Computed values

HSE06+D3 run on ZnAlON (space group Pmc21) finished: magnetic moment = 0.00 μB/formula unit
r²SCAN run on MgRh6B4 (space group P-6m2) finished: magnetic moment = 0.00 μB/formula unit